DFT results

DFT-r2SCAN run on Hf2Rh5Sb (Pbam) finished: principal component of the electric field gradient at the hafnium site = -7.67 ×10²¹ V/m², η of the EFG at Hf = 0.33, modulus of the hafnium nuclear quadrupole coupling e²Qq/h = 625 MHz, highest NQR transition frequency for Hf = 133 MHz, principal component of the electric field gradient at the antimony site = 11.1 ×10²¹ V/m², η of the EFG at Sb = 0.37
r2SCAN+rVV10 run on Rb2Li2HfSe4 (C2/m) finished: principal component of the electric field gradient at the rubidium site = -3.32 ×10²¹ V/m², η of the EFG at Rb = 0.23, modulus of the rubidium nuclear quadrupole coupling e²Qq/h = 10.7 MHz, highest NQR transition frequency for Rb = 5.41 MHz, principal component of the electric field gradient at the lithium site = -0.033 ×10²¹ V/m², η of the EFG at Li = 0.60
DFT-r2SCAN run on Hf6ON2 (P-31m) finished: principal component of the electric field gradient at the hafnium site = 6.94 ×10²¹ V/m², η of the EFG at Hf = 0.99, modulus of the hafnium nuclear quadrupole coupling e²Qq/h = 566 MHz, highest NQR transition frequency for Hf = 108 MHz, principal component of the electric field gradient at the oxygen site = -0.20 ×10²¹ V/m², η of the EFG at O = 0.00
DFT-r2SCAN run on Ba2CaAg3Sn4 (P-4m2) finished: principal component of the electric field gradient at the barium site = 6.15 ×10²¹ V/m², η of the EFG at Ba = 0.47, modulus of the barium nuclear quadrupole coupling e²Qq/h = 35.1 MHz, highest NQR transition frequency for Ba = 18.2 MHz, principal component of the electric field gradient at the calcium site = -1.09 ×10²¹ V/m², η of the EFG at Ca = 0.00
DFT-r2SCAN run on MnRu4Al5 (P4/mmm) finished: principal component of the electric field gradient at the manganese site = -1.96 ×10²¹ V/m², η of the EFG at Mn = 0.00, modulus of the manganese nuclear quadrupole coupling e²Qq/h = 15.6 MHz, highest NQR transition frequency for Mn = 4.69 MHz
DFT-r2SCAN run on Ni2Si (Pnma) finished: principal component of the electric field gradient at the silicon site = 3.06 ×10²¹ V/m², η of the EFG at Si = 0.27
DFT-r2SCAN run on isokite (CaMg(PO4)F) finished: principal component of the electric field gradient at the calcium site = 5.18 ×10²¹ V/m², η of the EFG at Ca = 0.53, modulus of the calcium nuclear quadrupole coupling e²Qq/h = 5.11 MHz, highest NQR transition frequency for Ca = 1.06 MHz, principal component of the electric field gradient at the magnesium site = -1.99 ×10²¹ V/m², η of the EFG at Mg = 0.33
DFT-r2SCAN run on LaBi2TaO7 (Imma) finished: principal component of the electric field gradient at the lanthanum site = 25.9 ×10²¹ V/m², η of the EFG at La = 0.45, modulus of the lanthanum nuclear quadrupole coupling e²Qq/h = 129 MHz, highest NQR transition frequency for La = 27.0 MHz, principal component of the electric field gradient at the tantalum site = 14.6 ×10²¹ V/m², η of the EFG at Ta = 0.08
DFT-r2SCAN run on SrPtAsO6 (P312) finished: principal component of the electric field gradient at the strontium site = -7.72 ×10²¹ V/m², η of the EFG at Sr = 0.00, modulus of the strontium nuclear quadrupole coupling e²Qq/h = 57.0 MHz, highest NQR transition frequency for Sr = 9.49 MHz, principal component of the electric field gradient at the arsenic site = 2.82 ×10²¹ V/m², η of the EFG at As = 0.00
DFT-r2SCAN run on LaFe2SiN (Cmcm) finished: principal component of the electric field gradient at the silicon site = -0.46 ×10²¹ V/m²
r2SCAN+rVV10 run on Y4PtTe2Se (P2/m) finished: principal component of the electric field gradient at the selenium site = -2.02 ×10²¹ V/m², η of the EFG at Se = 0.19
r2SCAN+U run on CoIn(BO3)2 (R-3) finished: principal component of the electric field gradient at the cobalt site = 0.066 ×10²¹ V/m², η of the EFG at Co = 0.05, modulus of the cobalt nuclear quadrupole coupling e²Qq/h = 0.667 MHz, highest NQR transition frequency for Co = 0.143 MHz, principal component of the electric field gradient at the indium site = -4.92 ×10²¹ V/m², η of the EFG at In = 0.00